First-principles data

orthorhombic Ta2TiGe6 in No. 21
functional: r2SCAN
Fermi-level density of states g(EF) in the presence of SOC: 0.23 per eV per atom